r²SCAN run on Co₃Fe₂Th [P6/mmm] finished: unit-cell volume (Z = 1) = 88.02 Å³
optPBE-vdW run on NbTaAsSb [Imm2] finished: unit cell volume = 159.0 Å³, number of formula units Z = 2, volume per atom = 19.87 Å³
HSE06 run on K2NiF4-type calcium orthosilicate finished: conventional cell volume = 147.9 Å³, number of atoms in the cell = 14
HSE06 run on CuRuMo₃Nb₃ [Pmm2] finished: cell volume (8 atoms) = 125.2 Å³
LDA run on rock-salt InAs [Fm-3m] finished: unit-cell volume = 178.6 Å³, number of formula units Z = 4
r²SCAN run on CsCu4Se3 [P4/mmm] finished: unit cell volume = 168.3 Å³, number of atoms in the cell = 8
PBE run on Cr₄LaC₄ [P4₂/n] finished: unit cell volume = 193.5 Å³, number of formula units Z = 2, volume per atom = 10.75 Å³
r²SCAN run on RhDySr₃O₆ [R3̄c] finished: conventional cell volume (hexagonal axes) = 937.2 Å³, number of formula units Z = 6, volume per atom = 14.20 Å³
MACE-MPA-0 (machine-learned potential) run on Co₄NbMn [F4̄3m] finished: unit-cell volume = 296.9 Å³, number of atoms in the cell = 24
SevenNet-0 (machine-learned potential) run on Bi₂ThLi₂ [P3̄m1] finished: cell volume V (5 atoms) = 144.5 Å³
rev-vdW-DF2 run on Ga₃InBa [I4̄m2] finished: cell volume V (Z = 2) = 244.0 Å³, volume per atom = 24.40 Å³
r²SCAN run on LiAl(SO₄)₂ (lithium aluminium sulfate) [C2] finished: unit-cell volume = 325.4 Å³, number of atoms in the cell = 24
PBEsol run on ZrWTiC₂ [R3m] finished: unit-cell volume (hexagonal axes, 15 atoms) = 188.3 Å³
PBE+D3 run on nitratine (nitrate of soda) [R3̄c] finished: cell volume V (hexagonal axes) = 377.1 Å³, number of atoms in the cell = 30, volume per atom = 12.57 Å³
PBEsol run on zinc-blende SnC [F-43m] finished: volume of the unit cell (8 atoms) = 127.5 Å³, volume per atom = 15.93 Å³
LDA run on NbLa₇ [Fm3̄m] finished: cell volume V (Z = 4) = 930.2 Å³